r2SCAN meta-GGA predicts that monoclinic Mg6SeS5(131) surface (C2/m) (outermost layer Mg6SeS5, subsurface Mg6SeS5) has an E_surf of 0.47 J/m2. r2SCAN+U gives orthorhombic HgNiMn2O6(011) surface (Cmcm) an E_surf of 1.09 J/m2. r2SCAN meta-GGA predicts that the (111) surface of K2AsH (Cmcm) has an E_surf of 0.16 J/m2. r2SCAN meta-GGA predicts that hexagonal LiNbTe2(0001) surface (P63/mmc) (remark: may be polar) has an E_surf of 0.81 J/m2. r2SCAN+rVV10 predicts that the (111) surface of ScSbO4 (Pbcn) has an E_surf of 1.27 J/m2. r2SCAN+U predicts that monoclinic La6Cr6O17(10-1) surface (C2) has an E_surf of 1.63 J/m2. r2SCAN meta-GGA gives cubic Th3In2C(310) surface (P4132) an E_surf of 1.02 J/m2. r2SCAN meta-GGA predicts that the (0001) surface of PbMgS2 (R-3m) has an E_surf of 0.38 J/m2. r2SCAN meta-GGA predicts that monoclinic Ba(N3)Cl(001) surface (P21/m) (outermost layer N, subsurface 2 N) has an E_surf of 0.19 J/m2. DFT-LDA predicts that tetragonal HfNbMn2(110) surface (P4/mmm) (t_film = 4.3 Å) (remark: doubtful: it includes the strain energy of another functional's geometry) has an E_surf of 2.59 J/m2. MACE-MPA-0 (machine-learned potential) gives monoclinic Mo2N3(010) surface (Cm) (t_film = 8.5 Å) an E_surf of 1.59 J/m2. r2SCAN meta-GGA predicts that tetragonal BaSnCl2F2(001) surface (P4mm) (remark: perhaps lowered by a distortion) has an E_surf of 0.23 J/m2. r2SCAN meta-GGA predicts that monoclinic AgCdGaSe3(112) surface (Cm) has an E_surf of 0.33 J/m2. r2SCAN meta-GGA predicts that tetragonal ordered Mg0.5Zn0.5O(110) surface (P4/mmm) has an E_surf of 0.95 J/m2. r2SCAN meta-GGA predicts that the (131) surface of Mg6Se5S (C2/m) has an E_surf of 0.40 J/m2. DFT-LDA gives monoclinic Ru4Ni3(001) surface (C2/m) (t_film = 22.8 Å) (remark: doubtful: it includes the strain energy of another functional's geometry) an E_surf of 3.27 J/m2. r2SCAN meta-GGA gives monoclinic Sr3Ga2O6(100) surface (P21) an E_surf of 0.69 J/m2. r2SCAN meta-GGA gives monoclinic LiSbSe2(001) surface (Cm) (remark: may be polar) an E_surf of 0.16 J/m2. r2SCAN+SOC gives tetragonal ScPtIn2(100) surface (I4/mmm) (t_film = 6.7 Å) (remark: doubtful: it includes the strain energy of another functional's geometry) an E_surf of 0.99 J/m2. r2SCAN meta-GGA gives the (010) face of orthorhombic KAuO2 (potassium aurate(III)) (Pmmm) an E_surf of 0.29 J/m2. r2SCAN+U gives monoclinic Sr2CoF6(10-2) surface (P21/c) (outermost layer F, subsurface F and Sr) an E_surf of 0.38 J/m2. r2SCAN meta-GGA gives the (111) face of tetragonal FeGa3 (iron trigallide) (P42/mnm) (spin polarisation off) an E_surf of 1.39 J/m2. r2SCAN meta-GGA gives tetragonal TiVAl2(101) surface (P4/mmm) an E_surf of 1.97 J/m2. r2SCAN meta-GGA predicts that cubic TiV2Ir(110) surface (F-43m) (t_film = 8.5 Å) has an E_surf of 2.78 J/m2.